Simulation summary

orthorhombic WMoRu<sub>3</sub>Rh<sub>3</sub> [Amm2] | r²SCAN+SOC | mean atomic volume: 14.0 Å³/atom
hexagonal YTi<sub>3</sub>N<sub>4</sub> [P6<sub>3</sub>/mmc] | BEEF-vdW (remark: doubtful: it includes the strain energy of another functional's geometry) | formation enthalpy: -1.57 eV per atom